With HSE06, we obtain for Tl2GaGe3SiBO12 (I-4) a theoretical Eg (direct) of 5.28 eV.

Calculations on Cs3ErO3 (C2/m) with r2SCAN+rVV10 (remark: 4f levels left out) yield a theoretical Eg (direct) of 2.74 eV.

With HSE06, we obtain for TlBi(SeO4)2 (R-3) a theoretical Eg (direct) of 4.60 eV, a theoretical energy gap including spin-orbit interaction of 4.01 eV and a theoretical min. direct gap (incl. SOC) of 4.01 eV.

With GW (G0W0 from r2SCAN), we obtain for HfZrO4 (P-1) a theoretical Eg (direct) of 5.87 eV, a quasiparticle residue at the top of the valence band of 0.77, a spectral weight of the quasiparticle peak at the CBM of 0.82, a theoretical energy gap including spin-orbit interaction of 5.81 eV and a theoretical min. direct gap (incl. SOC) of 5.87 eV.